DFT results

[rev-vdW-DF2] SiI2 [P-1]: unit cell volume = 224.5 Å³, number of atoms in the cell = 6, volume per atom = 37.41 Å³
[PET-MAD-S 1.6 (machine-learned potential)] V2IrRh [Cmmm]: cell volume V (Z = 4) = 216.6 Å³
[r²SCANh] defect chalcopyrite ZnAl2Se4: unit cell volume (14 atoms) = 337.5 Å³, volume per atom = 24.11 Å³
[r²SCAN+rVV10] CBi [P21]: unit cell volume (Z = 40) = 1730 Å³
[DFT-PBEsol] Ti5Mo4Ni [P4/mmm]: unit-cell volume (Z = 1) = 148.7 Å³
[PET-OMAD-S (machine-learned potential)] Ti3MoSi2Ge2 [Pmm2]: unit cell volume (Z = 1) = 119.9 Å³
[DFT-PBEsol] Sr3Tl [P4/mmm]: unit-cell volume = 169.7 Å³, number of formula units Z = 1
[DFT-PBEsol] HfVMnSi2 [C2/m]: unit cell volume = 282.9 Å³, number of formula units Z = 4, volume per atom = 14.15 Å³
[DFT (r2SCAN)] BN [P42/mmc]: conventional cell volume = 86.48 Å³, number of formula units Z = 4, volume per atom = 10.81 Å³
[DFT (LDA)] InMnP [P4/nmm]: cell volume V = 90.10 Å³, number of atoms in the cell = 6, volume per atom = 15.02 Å³
[MACE-MPA-0 (machine-learned potential)] AuCuAg [P3m1]: conventional cell volume (3 atoms) = 49.09 Å³
[DFT-PBEsol] TaPt2Al5 [I4/mmm]: unit cell volume (16 atoms) = 242.9 Å³
[DFT-PBE] FeSe [P63mc] (remark: not the ground state): cell volume V = 88.00 Å³, number of atoms in the cell = 4
[DFT-PBE] CsCl-type YZn: unit cell volume (2 atoms) = 45.80 Å³, volume per atom = 22.90 Å³
[DFT (r2SCAN)] VP2O7 [Fdd2]: volume of the unit cell = 1026 Å³, number of formula units Z = 8
[HISS] Ga6Sb3SeS2 [C2/m]: conventional cell volume (24 atoms) = 503.0 Å³
[DFT (r2SCAN)] SrS2 [C2/c]: cell volume = 308.2 Å³, number of atoms in the cell = 12
[hybrid DFT (HSE06)] La6N4SeS [C2/m]: unit cell volume = 501.5 Å³, number of formula units Z = 2
[DFT-PBEsol] TaNb3N4O4 [P1]: volume of the conventional unit cell = 126.7 Å³, number of formula units Z = 1
[DFT (r2SCAN)] Mo2OsB2 [P4/mbm]: unit-cell volume (10 atoms) = 111.0 Å³
[optB88-vdW] CaRhMnSi2 [I-4m2]: unit-cell volume (Z = 2) = 165.7 Å³
[DFT (r2SCAN)] Ba3Cu4Si2 [Cmmm]: volume of the unit cell (Z = 2) = 452.5 Å³
[DFT (r2SCAN)] CuMg2AlS4 [Pmn21]: cell volume V (16 atoms) = 328.2 Å³
[DFT-PBEsol] Li2InAlSeS3 [P1]: unit cell volume = 173.8 Å³, number of formula units Z = 1, volume per atom = 21.73 Å³